Computed values

| Formula | Space group | Theory | Result |
|---|---|---|---|
| Pt₃Fr₂Te₄ | Fmmm | r2SCAN+SOC | valence-band spin splitting Δv 0.00 meV; VB spin-splitting coefficient α 0.00 eV Å; conduction-band spin splitting Δc 0.00 meV; CB spin-splitting coefficient α 0.00 eV Å |
| LaAgLi₂Br₆ | R3 | r2SCAN+SOC | valence-band spin splitting Δv 59 meV; conduction-band spin splitting Δc 14 meV |
| TlSO₃Cl | R3̄m | r2SCAN+SOC | valence-band spin splitting Δv 0.00 meV; VB spin-splitting coefficient α 0.00 eV Å; conduction-band spin splitting Δc 0.00 meV; CB spin-splitting coefficient α 0.00 eV Å |
| AlCdNaCl₆ | P312 | r2SCAN+SOC | valence-band spin splitting Δv 12 meV; VB spin-splitting coefficient α 0.06 eV Å; conduction-band spin splitting Δc 0.00 meV |